DFT results

Compound  Space group  Method  Result
rhombohedral MoTiN₂  R3̄m, no. 166  r2SCAN  cell volume (hexagonal axes, Z = 3) 117.5 Å³
orthorhombic Al₃GaN₂P₂  Cmm2, no. 35  PBEsol  cell volume 238.8 Å³; number of formula units Z 2
monoclinic Cu₂Sr₃As₄  C2/m, no. 12  r2SCAN  cell volume 429.7 Å³; number of atoms in the cell 18
monoclinic indium(II) selenide  -  r2SCAN+rVV10  cell volume 214.2 Å³; number of atoms in the cell 8